Simulation summary

* PdCo2PtGe2 [P3m1]: HSE06 calculated energy gap 0.00 eV
* Y2Pt4InGa [P-3m1], (10-10) surface, 3.8 Å film: HSE06 calculated energy gap 0.00 eV
* HfCu₃Se₂S₂ [Cmm2]: HSEsol (remark: doubtful: it relaxed to a cell whose proportions differ from the given one's by over 8%) calculated energy gap 0.00 eV
* Mg₆AuGa [I4/mmm]: r2SCAN calculated energy gap 0.00 eV